When Zr10In3Sb3 (space group P-62m, No. 189) is calculated with r2SCAN meta-GGA, the reflectance (450 nm) is 43 %, the reflectance (550 nm) is 55 %, the reflectance (633 nm) is 54 % and the reflectance (650 nm) is 54 %.